Calculated properties

r²SCAN+rVV10 with HSE06 band edges predicts that P63/mmc InGaO3(11-20) on F-43m ZnSe(110) has a VBM of the film relative to the substrate of -2.09 eV and a CBM of the film relative to the substrate of -1.14 eV.
r²SCAN+rVV10 with HSE06 band edges predicts that P63mc BeO(10-10) on I-4 BPO4(100) has a VBM of the film relative to the substrate of 4.49 eV and a CBM of the film relative to the substrate of 4.44 eV.
r²SCAN+rVV10 with HSE06 band edges predicts that CuBS$_{2}$(103) covered by trigonal GeO$_{2}$(10$\bar{1}$0) has a VBM of the film relative to the substrate of -2.32 eV and a CBM of the film relative to the substrate of 0.371 eV.
r²SCAN+rVV10 with HSE06 band edges predicts that BiAlO$_{3}$(11$\bar{2}$0) covered by La$_{2}$Si$_{2}$O$_{7}$(011) has a VBM of the film relative to the substrate of -0.76 eV.